crystal	space group	system	theory	remark	result
Ge₂La₂Ni	C2/m, no. 12	-	r²SCAN	-	unscreened plasma energy of free electrons 1.52 eV; least unscreened plasma energy over polarisations 1.07 eV; lowest plasmon 13.66 eV; sunlight absorbed by an opaque piece 52 %; daylight through a 10 nm film 30 %; width of hyperbolic range 0.00 eV
Cu₃Te₄	C2/m, no. 12	-	r2SCAN+rVV10	-	width of hyperbolic range 0.00 eV; mean interband ε2 from 800 to 2500 nm 32
Co₂InZr₂	P4/mbm, no. 127	Fe as a dilute alloying solute	r²SCAN	it replaces Co	heat of solution at saturation 0.72 eV; change of volume 2.2 Å³ per solute atom; solute moment 2.4 μB
gamma-O₂Te	-	Sb_Te defect	r2SCAN with HSE06 band edges	-	transition level above valence band (0/-1) 1.19 eV; transition level below conduction band (0/-1) 3.05 eV
NiO₅Ti₂	Cmcm, no. 63	-	r2SCAN+U	-	mean linear thermal expansion (200 K) 5.2 ppm/K; mean linear thermal expansion (300 K) 6.8 ppm/K; mean linear thermal expansion (400 K) 7.6 ppm/K; mean linear thermal expansion (500 K) 8.1 ppm/K; mean linear thermal expansion (700 K) 8.5 ppm/K; mean linear thermal expansion (1000 K) 8.8 ppm/K
KPrO2	R-3m	electrons	r2SCAN + spin-orbit coupling	-	Seebeck coefficient at 300 K (doping 1e+18 per cm³) -552 μV/K; Seebeck coefficient at 300 K (doping 1e+19 per cm³) -355 μV/K; Seebeck coefficient at 300 K (doping 1e+20 per cm³) -169 μV/K; Seebeck coefficient at 300 K (doping 1e+21 per cm³) -47 μV/K
MnAlGe	Fdd2	double counting: fixed, bands: pbesol, kelvin: 600	PBEsol+DMFT at 600 K with a fixed double counting	-	magnetic ions' share of the states at the poorer edge of the gap by DMFT, taken as 0 if there is no gap or a wide band sets it 0.00 %
CrLa₂MgO₆	R3̄, no. 148	-	AM05+SOC	-	net magnetic moment 0.20 μB/atom
stannite-type Cu₂HgSe₄Sn	-	-	r²SCAN	-	percent change of axes for 1 percent of volume (a) 0.33; percent change of axes for 1 percent of volume (c) 0.34
Nb₂Pd₃S₈	Pbam, no. 55	-	r²SCAN	-	volume 20.8 Å³/atom
Ag/ZnSe (001) Schottky contact	-	-	r²SCAN	-	interface energy 0.76 J/m²
Zr2RhHg	P4/mmm	-	PET-OMat-S (machine-learned potential)	-	formation energy -0.44 eV/atom
FeMnSi₂	Fm3̄m, no. 225	-	r²SCAN	-	magnetisation 0.14 T; spin polarisation at Fermi level -50 %
CsI₂K₅O₂	Cmmm, no. 65	-	HSE06	-	computed band gap 2.05 eV
BaCaAlAu2	I-4m2	-	r²SCAN	-	computed band gap 0.00 eV
O₉Sb₃Y	Cmcm, no. 63	-	r²SCAN	-	electron density of states mass 0.37 m_e; effective density of conduction states at 300 K 5.7e+18 per cm³; distance to the next conduction band 1.14 eV; hole mass 2.1 m_e; hole density of states mass 4.5 m_e; effective density of valence states at 300 K 2.4e+20 per cm³
PaAs2	P4/nmm	-	r²SCAN	-	interband ε2 (3 eV) 15; interband ε2 (5 eV) 10
CaCo₂Si₂(101)	I4/mmm, no. 139	Si-terminated, with Co beneath	r²SCAN	-	outer atoms move out from slab middle (Si) 0.07 Å
Na₆Sn₂Zn(010)	C2/m, no. 12	Na6Sn2Zn-terminated, with Na6Sn2Zn beneath	r²SCAN	-	outer atoms move out from slab middle (Zn) -0.42 Å; outer atoms move out from slab middle (Sn) -0.21 Å
RuSb₂ (101) [Pnnm] with a SnO₂ (110) [P4₂/mnm] overlayer	-	-	r2SCAN+rVV10 with HSE06 band edges	-	valence offset (film less substrate) -2.93 eV; conduction offset (film less substrate) -0.595 eV
AcO₆PaSr₂	P2₁/c, no. 14	-	r²SCAN	-	volume 17.1 Å³/atom
hexagonal Laves phase Ru₂Sc	-	-	r²SCAN	-	bulk modulus 205 GPa
ScMg4Ag5	P4/mmm	-	r²SCAN	-	colour CIELAB (L*) 84; colour CIELAB (a*) 1; colour CIELAB (b*) -4; colour CIELAB (C*) 4
F₄Ti	Pnma, no. 62	-	HSE06	-	computed band gap 6.46 eV